Calculated properties

Within r2SCAN+rVV10, C12H10Li2O6 (space group C2/c) is found to have a vibrational entropy S_vib at T = 50 K of 33 J/(mol K), a vibrational entropy S_vib at T = 100 K of 90 J/(mol K), a vibrational entropy S_vib at T = 200 K of 210 J/(mol K), a vibrational entropy S_vib at T = 298 K of 318 J/(mol K), a vibrational entropy S_vib at T = 600 K of 603 J/(mol K) and a vibrational entropy S_vib at T = 1000 K of 885 J/(mol K).